Computed values

According to PET-OMAD-S (machine-learned potential), Au3SnSb2 (Fmmm) has a volume of the unit cell (Z = 4) of 543.7 Å³ and a volume per atom of 22.65 Å³. According to rSCAN, zinc-blende gallium(III) phosphide (F-43m) has a unit-cell volume of 164.3 Å³, a number of atoms in the cell of 8 and a volume per atom of 20.54 Å³.